Calculated properties

orthorhombic CuInSTe [I2_12_12_1] was studied in DFT (PBEsol), where its bulk elastic modulus equals 61 GPa.

F on Se's site in 2H-MoSeS [P63mc] (in the growth that favours it most) was studied in r2SCAN+rVV10 with HSE06 band edges, where its formation energy at the VBM for charge state +1 equals 0.83 eV, its formation energy at the VBM for charge state 0 equals 1.37 eV and its formation energy at the VBM for charge state -1 equals 2.69 eV.

orthorhombic LiZnPO4·H2O [Pna2_1] was studied in DFT (r2SCAN), where its density equals 2.88 g/cm^3. Experiment gives LiZnPO4·H2O (Pna21) a density of 2.86 g/cm³ (zeolite ABW type, powder, 298 K, calculated from X-ray cell, X-ray Rietveld refinement).

Fr2CeAg2Te4 [C2/m] was studied in hybrid DFT (HSE06), where its theoretical smallest direct band-gap energy Eg,dir equals 1.06 eV, its theoretical band-gap energy (incl. SOC) equals 0.63 eV and its theoretical SOC-corrected minimum direct gap equals 0.90 eV.

Within r2SCAN with HSE06 band edges, a C_N center in L-Mg2NF (at the chemical potential limit most favorable to the defect) (remark: further charges may be stable) is found to have a formation energy at the VBM for charge state +1 of 1.45 eV, a formation energy at the VBM for charge state 0 of 2.35 eV and a formation energy at the VBM for charge state -1 of 4.16 eV.

The Ge_Al-C_Al complex in α-alumina [R-3c] was studied in DFT (r2SCAN) (remark: C_Al–Ge_Al(-6) has rearranged away from the named sites; some electrons of C_Al–Ge_Al(-6) may be the host's own; C_Al–Ge_Al(-6) may not be converged; the host may rearrange around C_Al(-3); some electrons of Ge_Al(-3) may be the host's own), where its association energy for C_Al′′′ + Ge_Al′′′ → (C_Al–Ge_Al)′′′′′′ (positive = bound) equals 1.67 eV.

monoclinic Ta4CTe5 [C2/m] was studied in DFT (r2SCAN), where its real permittivity ε′ at 633 nm equals 7.9 and its imaginary part of the relative permittivity at 633 nm equals 12.

rhombohedral Hg2CrAl3O8 [R-3m] was studied in M06-SX, where its net magnetic moment μ equals 0.21 μ_B/atom.

orthorhombic Sc2AgAl [Cmcm] was studied in DFT (PBEsol), where its formation energy equals -0.39 eV/atom.

orthorhombic KNaAu2Se2 [Amm2] was studied in QSGW, where its theoretical band-gap energy equals 3.39 eV.

Neptunium-237 Mössbauer spectra of orthorhombic Sr2CaNpN4 [Fmm2] was studied in DFT (r2SCAN), where its isomer shift at Np nuclei (NpAl2 standard) equals -43 mm/s.

cubic barium fluoride (111) with an α-W (111) overlayer was studied in r2SCAN+rVV10, where its shortest interatomic distance across the interface equals 2.12 Å and its interfacial dipole equals 2.23 eV.